r2SCAN+U predicts that neptunium americium oxide (NpAm2O6) [#164] has a mean Bader charge (Np) of 2.61 e, a mean Bader charge (Am) of 2.33 e and a mean Bader charge (O) of -1.21 e.
r2SCAN+rVV10 gives barium gold sulfide (Ba2AuS) [#59] a unscreened plasma energy of free electrons of 2.51 eV, a least unscreened plasma energy over polarisations of 1.52 eV, a lowest plasmon of 1.96 eV, a width of clear window above plasmon of 0.43 eV, a sunlight absorbed by an opaque piece of 65 % and a daylight through a 10 nm film of 90 %.
DFT (r2SCAN) predicts that beryllium thorium nitride (BeThN2) [#63] has a field gradient Vzz (Be) of -0.45 ×10²¹ V/m², a field gradient's asymmetry (Be) of 0.67, a quadrupole coupling size (Be) of 0.574 MHz, a highest NQR line (Be) of 0.308 MHz, a field gradient Vzz (Th) of -8.40 ×10²¹ V/m² and a field gradient's asymmetry (Th) of 0.92.
r2SCAN+rVV10 predicts that C8H12Cl2O4 [P21/c] has a mean Bader charge (C) of 0.56 e, a mean Bader charge (H) of 0.07 e, a mean Bader charge (O) of -1.19 e and a mean Bader charge (Cl) of -0.28 e.